DFT results

Cs1 Nb4 O10 in #2 by r²SCAN -> conventional cell volume 536.4 Å³, number of formula units Z 2, volume per atom 17.88 Å³
TiV5Mo2 in I4/mmm by PBEsol -> conventional cell volume 222.0 Å³, number of formula units Z 2
Al1 Mo4 Nb5 in #123 by r²SCAN -> conventional cell volume (Z = 1) 167.4 Å³
Hf3 O4 Se4 Zr1 in #146 by r²SCAN -> conventional cell volume (hexagonal axes) 590.0 Å³, number of formula units Z 3